We ran r2SCAN+rVV10 on Cs$_2$CdZnCl$_6$ in Fm-3m and found that its calculated smallest valence-to-conduction band separation at the same k-point is 2.37 eV. We ran hybrid DFT (HSE06) on BaSrCoO$_4$ in P2$_1$/m and found that its calculated smallest valence-to-conduction band separation at the same k-point is 3.31 eV. When CsEuS2 in R-3m is calculated with hybrid DFT (HSE06), the calculated smallest valence-to-conduction band separation at the same k-point is 1.51 eV. When TlHBr in Immm is calculated with hybrid DFT (HSE06), the calculated smallest valence-to-conduction band separation at the same k-point is 3.28 eV, the calculated SOC-corrected band gap is 2.95 eV and the calculated minimum direct band gap with spin-orbit coupling is 3.08 eV. We ran DFT (r2SCAN) on lithium trisilicate in Pbcm and found that its calculated smallest valence-to-conduction band separation at the same k-point is 6.07 eV. When RbPbCuS$_2$ in P2/c is calculated with hybrid DFT (HSE06), the calculated smallest valence-to-conduction band separation at the same k-point is 1.70 eV, the calculated SOC-corrected band gap is 1.42 eV and the calculated minimum direct band gap with spin-orbit coupling is 1.42 eV. When Li3Ho3ZrS8 in R-3m is calculated with hybrid DFT (HSE06) (remark: 4f levels left out), the calculated smallest valence-to-conduction band separation at the same k-point is 2.49 eV. We ran hybrid DFT (HSE06) on Na$_2$CdSnO$_4$ in P2/m and found that its calculated smallest valence-to-conduction band separation at the same k-point is 2.83 eV, its calculated SOC-corrected band gap is 2.81 eV and its calculated minimum direct band gap with spin-orbit coupling is 2.83 eV. We ran DFT (r2SCAN) on RbBeAsO4 in Pna21 and found that its calculated smallest valence-to-conduction band separation at the same k-point is 4.82 eV. When Mn$_2$GeS$_4$ in Fd-3m is calculated with hybrid DFT (HSE06), the calculated smallest valence-to-conduction band separation at the same k-point is 0.48 eV. When chalcopyrite lithium indium telluride (r2SCAN+rVV10 optimized structure) is calculated with G0W0 from r2SCAN, the calculated smallest valence-to-conduction band separation at the same k-point is 2.74 eV. In experiments on it, the band gap is 1.5 eV (tetragonal, direct). We ran hybrid DFT (HSE06) on Pb$_3$Ga$_{10}$GeO$_{20}$ in C2/m and found that its calculated smallest valence-to-conduction band separation at the same k-point is 4.45 eV, its calculated SOC-corrected band gap is 4.13 eV and its calculated minimum direct band gap with spin-orbit coupling is 4.23 eV.